Simulation summary

formula & space group & theory & result \\
\hline
tetragonal N$_{6}$Sr & I4$_{1}$/amd & r2SCAN & unit-cell volume 437.9 Å³; number of formula units Z 4 \\
BaCaTi$_{2}$O$_{6}$ & I-42m, #121 & PBEsol & unit-cell volume 239.1 Å³; number of formula units Z 2 \\
cubic Be$_{4}$Se$_{7}$Te & F$\bar{4}$3m & r2SCAN & unit-cell volume 1151 Å³; number of formula units Z 4 \\
monoclinic ordered Cd$_{0.2}$Zn$_{0.8}$Se$_{0.3}$S$_{0.1}$Te$_{0.6}$ & Pm & r2SCAN & unit-cell volume (20 atoms) 540.6 Å³; volume per atom 27.03 Å³ \\
rhombohedral N$_{3}$Zr$_{4}$ & R$\bar{3}$m & r2SCAN & unit-cell volume (hexagonal axes, 21 atoms) 291.3 Å³; volume per atom 13.87 Å³ \\
hexagonal C$_{2}$SiTi$_{2}$W & P6$_{3}$/mmc & HSE06 & unit-cell volume 141.6 Å³; number of atoms in the cell 12 \\
cubic AsF$_{6}$LiTl$_{2}$ & Fm$\bar{3}$m & r2SCAN & unit-cell volume (40 atoms) 588.8 Å³; volume per atom 14.72 Å³ \\
tetragonal BaIn$_{5}$Y$_{4}$ & P4/mmm & r2SCAN & unit-cell volume (Z = 1) 285.8 Å³ \\
orthorhombic Al$_{4}$LuNi & Cmcm & r2SCAN & unit-cell volume (Z = 4) 396.2 Å³; volume per atom 16.51 Å³ \\
monoclinic ordered Hf$_{0.5}$Ti$_{0.5}$CrN & Pm & PBEsol & unit-cell volume (6 atoms) 67.37 Å³; volume per atom 11.23 Å³ \\
HfS2 & Fd-3m & PET-MAD-S 1.6+D3(BJ) (machine-learned potential) & unit-cell volume (Z = 16) 1086 Å³; volume per atom 22.62 Å³ \\
Y8NiAl7O24 & P-1 & r²SCAN0 & unit-cell volume (Z = 1) 402.4 Å³; volume per atom 10.06 Å³ \\
WAu5 & P-62m & LDA & unit-cell volume 98.04 Å³; number of atoms in the cell 6 \\
tetragonal CoFe$_{3}$Ni$_{12}$ & P4/mmm & PBEsol & unit-cell volume (16 atoms) 168.9 Å³ \\
orthorhombic IrPd & Fddd & r2SCAN & unit-cell volume 230.5 Å³; number of formula units Z 8 \\
Sc4AuCu2Ga & R-3m & PBEsol & unit-cell volume (hexagonal axes, 24 atoms) 422.6 Å³; volume per atom 17.61 Å³ \\
cubic EuO$_{3}$Ti & - & PBE0 & unit-cell volume (5 atoms) 59.05 Å³ \\
Cu2ZnGeSe4 & I-4 & RPBE & unit-cell volume 375.7 Å³; number of formula units Z 2 \\
monoclinic Al$_{5}$In$_{2}$ & C2/m & PET-OMAD-S (machine-learned potential) & unit-cell volume (14 atoms) 269.9 Å³ \\
hexagonal AlGa$_{2}$PdSr$_{2}$ & P$\bar{6}$m2 & vdW-DF2 & unit-cell volume 165.9 Å³; number of atoms in the cell 6 \\
monoclinic GaKSSe & C2/m & LDA & unit-cell volume 391.6 Å³; number of formula units Z 4 \\
monoclinic Al$_{4}$Au$_{2}$Sr$_{3}$ & C2/m & r2SCAN & unit-cell volume 473.4 Å³; number of formula units Z 2 \\
tetragonal As$_{4}$In$_{2}$MgSn & I$\bar{4}$2m & MACE-MPA-0+D3(BJ) (machine-learned potential) & unit-cell volume 449.4 Å³; number of formula units Z 2; volume per atom 28.09 Å³ \\
inverse spinel In$_{2}$NiS$_{4}$ & Imma & r²SCAN+rVV10 & unit-cell volume (28 atoms) 579.0 Å³; volume per atom 20.68 Å³ \\